Simulation summary

CuScSnTe3 (Cmcm); r2SCAN+rVV10; unit cell volume (24 atoms): 629.0 Å³; volume per atom: 26.21 Å³
Cd3 Sn2 Te5 (C2/m, No. 12); r²SCAN; unit cell volume (Z = 2): 592.1 Å³
Cu1 Ra1 Rh1 (Imma, No. 74); PBEsol; volume of the conventional unit cell: 241.4 Å³; number of atoms in the cell: 12
Mo1 V4 (R3̄m, No. 166); PBEsol; cell volume V (hexagonal axes): 200.7 Å³; number of atoms in the cell: 15; volume per atom: 13.38 Å³
Ga1 K2 O4 Sc1 (P2/m, No. 10); r2SCAN+D3(BJ); conventional cell volume (Z = 1): 101.7 Å³
O3 Rb1 Sb1 (R3̄, No. 148); r²SCAN; conventional cell volume (hexagonal axes, 30 atoms): 498.0 Å³
Cd3 S3 Te2 Zn2 (P1, No. 1); Stillinger-Weber (force field); unit cell volume (10 atoms): 259.5 Å³
Al3 Ru1 (Pmmn, No. 59); r²SCAN; unit cell volume (8 atoms): 119.9 Å³; volume per atom: 14.99 Å³
Ni5 Sc4 Sn4 (P4̄3m, No. 215); PBE; cell volume (13 atoms): 237.6 Å³; volume per atom: 18.28 Å³
Ag3 Se4 Tl1 Zr1 (P4̄3m, No. 215); r2SCAN+rVV10; conventional cell volume (Z = 1): 265.6 Å³
Mn1 Si1 Y1 (P4/nmm, No. 129); r²SCAN; cell volume V (Z = 2): 115.9 Å³
Co2 Mo1 Ru1 (P4/mmm, No. 123); r²SCAN; unit cell volume (Z = 1): 50.04 Å³
Sr2TmRuO6 (P21/c); r²SCAN; unit cell volume: 268.2 Å³; number of atoms in the cell: 20; volume per atom: 13.41 Å³
Cu1 In1 Mg2 S4 (Pmn2₁, No. 31); r2SCAN+rVV10; cell volume V (Z = 2): 348.0 Å³; volume per atom: 21.75 Å³
Fe4 Ge1 Mn2 Si1 (P4/mmm, No. 123); SevenNet-0 (machine-learned potential); conventional cell volume: 90.09 Å³; number of atoms in the cell: 8
Ca1 Sc1 Tl6 (P4/mmm, No. 123); PET-OMat-S (machine-learned potential); unit cell volume: 219.7 Å³; number of formula units Z: 1; volume per atom: 27.47 Å³